DFT results

| compound | symmetry | theory | static index of refraction (electronic only) | electronic contribution to the dielectric constant | RI at 589 nm | Δn (long-wavelength limit) | birefringence at 589 nm | photon energy hν at the 1 per micron onset of direct absorption [eV] |
|---|---|---|---|---|---|---|---|---|
| C₁₃H₈Br₂INO | P1̄ | r2SCAN+rVV10 shifted to the HSE06 gap | 2.03 | 4.11 | 2.22 | 0.746 | 1.066 | 2.81 |